DFT results

1. rhombohedral V$_3$Cr$_2$Al$_3$O$_{12}$ in R3, No. 146: r²SCAN+U (remark: the magnetic order is undecided) net magnetic moment 2.0 μB per formula unit
2. VSnO4 in I41md: GAM (remark: other calculations of this phase find no net moment) net magnetic moment 1.00 μB per formula unit
3. triclinic Na$_3$CoO$_7$C$_2$ in P$\bar{1}$, No. 2: r²SCAN+U net magnetic moment 0.00 μB per formula unit
4. orthorhombic Sc$_2$Li$_4$O$_5$ in Cmmm, No. 65: r2SCAN net magnetic moment 0.00 μB per formula unit
5. wurtzite BeO in P63mc: r²SCAN+rVV10 net magnetic moment 0.00 μB per formula unit
6. monoclinic SnPd$_4$H$_2$ in C2, No. 5: r2SCAN net magnetic moment 0.00 μB per formula unit
7. orthorhombic CoFeW in Imma, No. 74: r2SCAN net magnetic moment 4.02 μB per formula unit
8. Y2CoIr in Fm-3m: r2SCAN net magnetic moment 0.00 μB per formula unit